Calculated properties

With DFT-r2SCAN, we obtain for Ba2InO3Br [P4/nmm] a hole mass (in the ab plane) of 0.63 m_e.
With r2SCAN+D3(BJ), we obtain for cadmium at the palladium position (CdPd) (next to 4 Ag and 8 Pd) in Pd3Ag [Cmmm] (site fraction 1/27) a substitution energy of -1.13 eV.
Calculations on PdZn2 [P-3m1] with DFT-r2SCAN yield a density of 9.085 g/cm³, a mean distance to the nearest neighbour of 2.619 Å, a lattice constant a of 2.826 Å, a lattice constant c of 6.266 Å and a mean distance from the Pd site to its 12 nearest neighbours of 2.722 Å.
With DFT-r2SCAN, we obtain for HfAuZn [P-62m] a nearest neighbours (Au–Zn) of 2.63 Å and a nearest neighbours (Hf–Au) of 2.84 Å.
With DFT-r2SCAN, we obtain for ThCr2Si2-type YbIr2Si2 a mean Bader charge (Yb) of 1.53 e, a mean Bader charge (Ir) of -1.61 e and a mean Bader charge (Si) of 0.84 e.
With DFT-r2SCAN, we obtain for fergusonite LuNbO4 (ε_[100] = +0.8%, uniaxial) a lowest optical phonon at the zone centre (negative if imaginary) of 113.3 cm⁻¹, a mean electronic relative permittivity of 4.610 and a long-wavelength refractive index (mean over directions) of 2.147.
Calculations on YAg2F6 [C2/m] with r2SCAN with spin–orbit coupling yield an orbital moments (spins along [0.52 0 1], Ag) of 0.043 μB and an orbital moments (spins along [−0.90 0 1], Ag) of 0.062 μB.
Calculations on RhPd5Sn2 [Pbam] with DFT-r2SCAN yield a unscreened plasma energy of free electrons of 2.81 eV, a least unscreened plasma energy over polarisations of 2.74 eV, a plasmonic quality −ε1/ε2 at 633 nm of 0.38, a sunlight absorbed by an opaque piece of 36 %, a daylight through a 10 nm film of 16 % and a width of hyperbolic range of 0.00 eV.